compound, symmetry, method, real part of the dielectric function at 633 nm, ε″(633 nm)
Zr5IrZn4, No. 123, r²SCAN, 1.8, 27
Ca2SnS, No. 166, r²SCAN+rVV10, -0.29, 5.7